According to PBE, Cs2NbO6Ta (Pmm2, #25) has a unit cell volume of 186.2 Å³ and a number of formula units Z of 1.

At the r2SCAN+rVV10 level, Sc2Te3 (Immm, #71) shows a volume of the conventional unit cell (10 atoms) of 299.8 Å³ and a volume per atom of 29.98 Å³.

At the r2SCAN level, Ba8NiPt7Si8 (R3) shows a volume of the conventional unit cell (hexagonal axes) of 1767 Å³ and a number of atoms in the cell of 72.

According to r2SCAN, GeRu (Pnma, #62) has a unit-cell volume of 117.6 Å³, a number of atoms in the cell of 8 and a volume per atom of 14.70 Å³.

According to PET-OMAD-S (machine-learned potential), InGa2As3 (I-4m2) has a unit cell volume (Z = 2) of 294.0 Å³ and a volume per atom of 24.50 Å³.

At the PBEsol level, AlFe2V (P4/mmm, #123) shows a cell volume (Z = 1) of 44.92 Å³.

At the revPBE level, Au2Pb (Fd-3m) shows a cell volume of 549.4 Å³ and a number of atoms in the cell of 24.

At the r2SCAN+D4 level, C4O2N4S2 (Pnnm) shows a unit cell volume of 350.2 Å³ and a number of formula units Z of 2.

According to PET-OMat-S (machine-learned potential), F4In2Zn (I4/mmm, #139) has a cell volume V (14 atoms) of 245.5 Å³.

According to r2SCAN+rVV10, GePt4Si (P4mm, #99) has a volume of the conventional unit cell of 91.81 Å³, a number of atoms in the cell of 6 and a volume per atom of 15.30 Å³.

According to MS-B86bl, N3NbRuZr (P6322, #182) has a unit-cell volume of 131.9 Å³ and a number of formula units Z of 2.

According to CHGNet 0.3.0+D3(BJ) (machine-learned potential), MgAg2ZrSe4 (I-4) has a unit-cell volume of 433.6 Å³ and a number of atoms in the cell of 16.